Calculations on Ba3RaF8 (space group Pm-3m) with PET-MAD-S 1.6+D3(BJ) (machine-learned potential) yield a unit cell volume of 241.7 Å³, a number of formula units Z of 1 and a volume per atom of 20.14 Å³. With r²SCAN+rVV10, we obtain for SrCa2AgN (space group P4/mmm) a unit cell volume (Z = 1) of 122.3 Å³. With HSE06+D3, we obtain for HfSnSe4 (space group P2/m) a unit cell volume (6 atoms) of 146.5 Å³. Calculations on AlCo2Ni (space group P4/mmm) with DFT (r2SCAN) yield a unit cell volume (Z = 1) of 45.01 Å³.